Within PBEsol, Sb3AlN3P (P3m1) is found to have a volume of the unit cell (Z = 1) of 149.1 Å³. Within HSE06, Cd2BeO3 (Cmc21) is found to have a volume of the unit cell (Z = 4) of 289.4 Å³ and a volume per atom of 12.06 Å³. MnCo3Ni6 (P21/m) was studied in PBEsol, where its volume of the unit cell equals 211.8 Å³, its number of atoms in the cell equals 20 and its volume per atom equals 10.59 Å³. Within PET-OMat-S (machine-learned potential), Sc5As4S (I4/mmm) is found to have a volume of the unit cell of 402.5 Å³ and a number of atoms in the cell of 20. AlInV4C2 (P-6m2) was studied in LDA, where its volume of the unit cell equals 96.85 Å³, its number of formula units Z equals 1 and its volume per atom equals 12.11 Å³. Within SevenNet-l3i5 (machine-learned potential), Sc3YO8 (Cm) is found to have a volume of the unit cell (Z = 2) of 275.4 Å³. Ta2MgB4C (P63/mmc) was studied in r2SCAN, where its volume of the unit cell equals 157.0 Å³ and its number of formula units Z equals 2. Co2CdMgO4 (Cmmm) was studied in PBEsol, where its volume of the unit cell (16 atoms) equals 162.2 Å³. Within LDA, MoZnO4 (P2/c) is found to have a volume of the unit cell of 125.3 Å³ and a number of formula units Z of 2. Np2Te3 (Pnma) was studied in r2SCAN+rVV10, where its volume of the unit cell equals 637.0 Å³ and its number of formula units Z equals 4. CrNaF4 (P21/c) was studied in r2SCAN+U, where its volume of the unit cell (12 atoms) equals 149.3 Å³. Co3BeTa2 (R-3m) was studied in MACE-MPA-0 (machine-learned potential), where its volume of the unit cell (hexagonal axes) equals 219.6 Å³ and its number of formula units Z equals 3. rhombohedral perovskite CuLaO3 was studied in LDA, where its volume of the unit cell (hexagonal axes) equals 328.7 Å³ and its number of atoms in the cell equals 30. W6GeSi (Pm-3) was studied in r2SCAN+SOC, where its volume of the unit cell equals 120.4 Å³ and its number of formula units Z equals 1. Within PET-MAD-S 1.6 (machine-learned potential), CuLa3 (Pnma) is found to have a volume of the unit cell of 483.5 Å³, a number of atoms in the cell of 16 and a volume per atom of 30.22 Å³. Within r2SCAN+rVV10, NiCoMoS4 (P-42m) is found to have a volume of the unit cell of 133.3 Å³ and a number of formula units Z of 1. Within PBEsol, Ca2ScCu4Ge3 (P-4m2) is found to have a volume of the unit cell (Z = 1) of 175.9 Å³. Within r2SCAN+rVV10, Sc2MnAlBi (P21) is found to have a volume of the unit cell (80 atoms) of 1740 Å³. Na4Pu3AsS8 (R-3m) was studied in r2SCAN, where its volume of the unit cell (hexagonal axes) equals 1102 Å³ and its number of atoms in the cell equals 48. Within PBE+D3, ZnMgAsI (P3m1) is found to have a volume of the unit cell (Z = 1) of 118.5 Å³ and a volume per atom of 29.63 Å³. β-Si3N4 was studied in LDA, where its volume of the unit cell (Z = 2) equals 144.2 Å³. Within r2SCAN, Zr6SnSb2 (P-62m) is found to have a volume of the unit cell of 206.5 Å³ and a number of atoms in the cell of 9. PdNb3 (Pm-3n) was studied in TM, where its volume of the unit cell equals 136.9 Å³ and its number of formula units Z equals 2. Cu2PdSc2 (P4/mbm) was studied in r2SCAN+rVV10, where its volume of the unit cell equals 163.4 Å³, its number of formula units Z equals 2 and its volume per atom equals 16.34 Å³. ScB3N4 (P-43m) was studied in rSCAN, where its volume of the unit cell (Z = 1) equals 62.28 Å³. Li2CaHgAl6Si6O24 (P-3) was studied in r2SCAN, where its volume of the unit cell equals 1006 Å³ and its number of atoms in the cell equals 80. Within PBEsol, Sn3SeTe2 (P-3m1) is found to have a volume of the unit cell of 176.5 Å³ and a number of atoms in the cell of 6. zinc-blende GaP (F-43m) was studied in LDA, where its volume of the unit cell equals 160.6 Å³ and its number of formula units Z equals 4. Within BLYP, Al2Os2YB (P4/mmm) is found to have a volume of the unit cell of 100.0 Å³ and a number of formula units Z of 1. GaInCu2O4 (P-3m1) was studied in PBE+D3(BJ), where its volume of the unit cell equals 101.6 Å³, its number of atoms in the cell equals 8 and its volume per atom equals 12.70 Å³. Within HSEsol, Ta2Nb5TiC6 (Amm2) is found to have a volume of the unit cell of 336.4 Å³ and a number of atoms in the cell of 28. MgO2 (R-3m) was studied in PBE, where its volume of the unit cell (hexagonal axes, Z = 3) equals 92.85 Å³ and its volume per atom equals 10.32 Å³.